DFT results

When the (101̄0) surface plane of trigonal Ru₃Ir₂Co (P3̄m1) (6.9 Å thick film) is calculated with r2SCAN+rVV10, the net magnetic moment μ is 0.47 μB/atom. When Cd2Ru3O8 (C2/m) is calculated with HSEsol, the net magnetic moment μ is 0.31 μB/atom. When monoclinic Sc₈Te₃ (C2/m) is calculated with r2SCAN+rVV10 (remark: the magnetic order is undecided), the net magnetic moment μ is 0.01 μB/atom. When triclinic VSbO₄Se (P1) is calculated with r2SCAN+U+rVV10, the net magnetic moment μ is 0.00 μB/atom. When monoclinic Cs₃La₂PaSe₆ (C2/m) is calculated with r2SCAN+rVV10, the net magnetic moment μ is 0.00 μB/atom. When rhombohedral Nb₂IrCo₃ (R3̄m) (in the Zr₂IrCo₃ lattice) is calculated with DFT-LDA, the net magnetic moment μ is 0.17 μB/atom. When rhombohedral NiMn (R3̄m) is calculated with r²SCAN, the net magnetic moment μ is 2.07 μB/atom. When triclinic Ag₂CuCdBr₆ (P1) is calculated with r2SCAN+rVV10, the net magnetic moment μ is 0.00 μB/atom. When orthorhombic VFePd₄ (Pmmm) is calculated with r²SCAN, the net magnetic moment μ is 0.36 μB/atom. We ran r2SCAN+rVV10 on orthorhombic CsBF₄ (Pnma) and found that its net magnetic moment μ is 0.00 μB/atom. We ran DFT-LDA on tetragonal Co₂Pt₂NiAl (P4mm) and found that its net magnetic moment μ is 0.52 μB/atom. We ran r2SCAN+rVV10 on monoclinic NaYAs₄O₁₂ (C2/c) and found that its net magnetic moment μ is 0.00 μB/atom.